Computed values

Within HSE06, BiTeI in R-3m is found to have a calculated electronic band gap of 1.56 eV. Experimentally, BiTeI (P3m1) has an optical gap of 0.39 eV (295 K, absorption). In4Te2S in Pnnm was studied in r2SCAN+rVV10, where its calculated electronic band gap equals 0.24 eV.